DFT results

- AgTeO3 (P21/m): DFT (r2SCAN) a-axis lattice constant 5.485 Å, cell length b 7.414 Å, lattice constant c 6.939 Å, β angle of the conventional unit cell 101.4 degrees
- Bi2Te3-type In2Te3 (R-3m), Au substituting for In, 7.14% Au: r2SCAN+D3(BJ) a-axis lattice constant 4.246 Å, lattice constant c 29.34 Å, average bond length at the dopant site (6 nearest neighbors) 2.845 Å, volumetric strain based on volume per atom -1.017 %
- MnNi6Ga (P4/mmm): DFT (r2SCAN) a-axis lattice constant 3.563 Å, lattice constant c 7.020 Å, crystal density 8.883 g/cc, mean distance to the closest neighbouring atom 2.497 Å, average distance d_avg from Ga to the 12 nearest atoms 2.503 Å
- In7GaTe2Se6 (Pm): r2SCAN+D3(BJ) a-axis lattice constant 7.050 Å, cell length b 4.065 Å, lattice constant c 16.99 Å